Calculated properties

According to DFT-PBEsol, WV2TaC4 (R3m) has an electronic density of states near the Fermi level (within about 0.2 eV) of 0.437 states/eV per atom, a Voigt–Reuss–Hill shear modulus of 208.7 GPa, a Hill Young's modulus EH of 517.8 GPa, an elastic stiffness c11 of 592.3 GPa, an elastic stiffness c12 of 159.8 GPa and an elastic stiffness c13 of 232.7 GPa.